Calculated properties

Compound; Space group; System; Theory; Result
CuY2P2O; C2/m; at 300 K; r2SCAN meta-GGA; "κ_lat (a axis) 3.2 W/(m·K); b-axis lattice thermal conductivity 4.6 W/(m·K); κ_lat (c axis) 2.9 W/(m·K)"
PdGeS3; C2/m; at 600 K; r²SCAN+rVV10; "κ_lat (a axis) 0.74 W/(m·K); b-axis lattice thermal conductivity 20 W/(m·K); κ_lat (c axis) 0.95 W/(m·K)"
Ba4OCl6; P63mc; at 300 K; r²SCAN+rVV10; "lattice thermal conductivity 0.95 W/(m·K); monoisotopic lattice thermal conductivity 0.95 W/(m·K); κ_lat (grain size 100 nm) 0.75 W/(m·K); phononic thermal diffusivity 0.70 mm²/s; isochoric heat capacity Cv 1.35 MJ/(m³ K); heat-capacity-weighted phonon–phonon linewidth in per cent of frequency 3.2"
KPrSiSe4; P21; at 600 K; r²SCAN+rVV10; "lattice thermal conductivity 0.43 W/(m·K); monoisotopic lattice thermal conductivity 0.43 W/(m·K); κ_lat (grain size 100 nm) 0.40 W/(m·K); phononic thermal diffusivity 0.30 mm²/s; isochoric heat capacity Cv 1.43 MJ/(m³ K); heat-capacity-weighted phonon–phonon linewidth in per cent of frequency 6.9"
MnYGeO5; P-1; at 600 K; r²SCAN+U; "κ_lat (a axis) 2.0 W/(m·K); b-axis lattice thermal conductivity 2.4 W/(m·K); κ_lat (c axis) 2.2 W/(m·K)"
SrK2P4O12; I-4; at 300 K; r2SCAN meta-GGA; "lattice thermal conductivity 0.97 W/(m·K); monoisotopic lattice thermal conductivity 0.97 W/(m·K); κ_lat (grain size 100 nm) 0.85 W/(m·K); phononic thermal diffusivity 0.52 mm²/s; isochoric heat capacity Cv 1.87 MJ/(m³ K); heat-capacity-weighted phonon–phonon linewidth in per cent of frequency 3.3"
zinc indium chromium oxide (ZnIn2CrO6); P1; at 300 K; r²SCAN+U; "lattice thermal conductivity 5.2 W/(m·K); monoisotopic lattice thermal conductivity 5.2 W/(m·K); κ_lat (grain size 100 nm) 3.4 W/(m·K); phononic thermal diffusivity 1.8 mm²/s; isochoric heat capacity Cv 2.87 MJ/(m³ K); heat-capacity-weighted phonon–phonon linewidth in per cent of frequency 2.5"
BeAg2GeS4; I-4; at 300 K; r2SCAN meta-GGA; "lattice thermal conductivity 1.1 W/(m·K); monoisotopic lattice thermal conductivity 1.1 W/(m·K); κ_lat (grain size 100 nm) 0.88 W/(m·K); phononic thermal diffusivity 0.60 mm²/s; isochoric heat capacity Cv 1.84 MJ/(m³ K); heat-capacity-weighted phonon–phonon linewidth in per cent of frequency 3.5"
yttrium iron chromium oxide (Y2FeCrO6); P21/c; at 600 K; r²SCAN+U; "κ_lat (a axis) 3.4 W/(m·K); b-axis lattice thermal conductivity 3.3 W/(m·K); κ_lat (c axis) 3.5 W/(m·K)"
CsErSiS4; P212121; at 300 K; r²SCAN+rVV10; "lattice thermal conductivity 1.0 W/(m·K); monoisotopic lattice thermal conductivity 1.0 W/(m·K); κ_lat (grain size 100 nm) 0.85 W/(m·K); phononic thermal diffusivity 0.72 mm²/s; isochoric heat capacity Cv 1.41 MJ/(m³ K); heat-capacity-weighted phonon–phonon linewidth in per cent of frequency 2.2"
MgRuSbO6; P42nm; at 600 K; r2SCAN meta-GGA; "κ_lat (a axis) 8.6 W/(m·K); b-axis lattice thermal conductivity 8.6 W/(m·K); κ_lat (c axis) 11 W/(m·K)"
silver niobium sulfide (AgNbS3); Cmcm; at 300 K; r2SCAN meta-GGA; "lattice thermal conductivity 4.8 W/(m·K); monoisotopic lattice thermal conductivity 4.9 W/(m·K); κ_lat (grain size 100 nm) 4.2 W/(m·K); phononic thermal diffusivity 2.4 mm²/s; isochoric heat capacity Cv 1.99 MJ/(m³ K); heat-capacity-weighted phonon–phonon linewidth in per cent of frequency 4.5"